DFT results

At the PBE+D3(BJ) level, W2Re2Se7Te (#156) shows a conventional cell volume of 244.2 Å³ and a number of formula units Z of 1.

According to r2SCAN, Pd4InGaAl4 (C2/m) has a conventional cell volume of 334.4 Å³ and a number of atoms in the cell of 20.

According to r2SCAN, Y6SiS4 (Cmcm) has a conventional cell volume (Z = 4) of 997.5 Å³ and a volume per atom of 22.67 Å³.

According to PBE, FeSi-type RuSi (#198) has a conventional cell volume (Z = 4) of 106.7 Å³ and a volume per atom of 13.34 Å³.

According to r2SCAN, Sr2TiNbB8 (#71) has a conventional cell volume (Z = 2) of 265.9 Å³.

At the r2SCAN level, RbAgCeF6 (P312) shows a conventional cell volume (Z = 1) of 192.3 Å³ and a volume per atom of 21.37 Å³.

At the PBE+D3(BJ) level, Sb3AsO6 (#4) (remark: doubtful) shows a conventional cell volume of 332.0 Å³, a number of formula units Z of 2 and a volume per atom of 16.60 Å³.

At the PET-OMAD-S (machine-learned potential) level, ordered Sc0.5In0.5N (#59) shows a conventional cell volume (8 atoms) of 94.79 Å³.

At the PET-OMAD-S (machine-learned potential) level, Li2InGa2As (P3m1) shows a conventional cell volume (Z = 1) of 114.8 Å³.

According to r2SCAN, PtCu7 (#225) has a conventional cell volume of 385.0 Å³, a number of formula units Z of 4 and a volume per atom of 12.03 Å³.

According to LAK, zircon-type BiVO4 has a conventional cell volume of 353.1 Å³ and a number of formula units Z of 4.

According to PBEsol, Ga7N2P3As2 (#8) has a conventional cell volume of 499.6 Å³ and a number of atoms in the cell of 28.

According to HSE06, BeNiAlO4 (#14) has a conventional cell volume (28 atoms) of 233.2 Å³.

According to SCAN, Ti2IrO6 (#14) has a conventional cell volume of 188.5 Å³ and a number of formula units Z of 2.

According to r2SCAN, Ca3Ni4Zn4 (#217) has a conventional cell volume of 393.8 Å³ and a number of atoms in the cell of 22.

At the TM level, MoGaSb (I4mm) shows a conventional cell volume (6 atoms) of 101.2 Å³ and a volume per atom of 16.87 Å³.

According to PBEsol, rock-salt AgBr has a conventional cell volume of 182.6 Å³ and a number of formula units Z of 4.

According to optB88-vdW, SrCa2S3 (#164) has a conventional cell volume of 147.7 Å³, a number of atoms in the cell of 6 and a volume per atom of 24.62 Å³.

According to PBEsol, PbHgS2 (R-3m) has a conventional cell volume (hexagonal axes, Z = 3) of 273.9 Å³.

At the r2SCAN level, Sn2WO5 (#12) shows a conventional cell volume (32 atoms) of 535.0 Å³.

According to PBEsol, InGaAlN3 (#4) has a conventional cell volume (12 atoms) of 146.7 Å³.

At the PBEsol level, Cs2KRbS6 (#8) shows a conventional cell volume of 605.4 Å³ and a number of formula units Z of 2.

According to PBEsol, β-CuCNS (#186) has a conventional cell volume of 133.2 Å³, a number of formula units Z of 2 and a volume per atom of 16.65 Å³.

At the r²SCAN+rVV10 level, K3AlF6 (Fm-3m) shows a conventional cell volume of 612.8 Å³ and a number of formula units Z of 4.